Calculated properties

Crystal, Symmetry, Functional, Result
Rb8Cu5Pd7S16, "P-1, triclinic", r2SCAN+rVV10, cell volume V 853.9 Å³; number of formula units Z 1
Mg2Hg5S7, "R3m, rhombohedral", r2SCAN, cell volume (hexagonal axes) 1052 Å³; number of formula units Z 3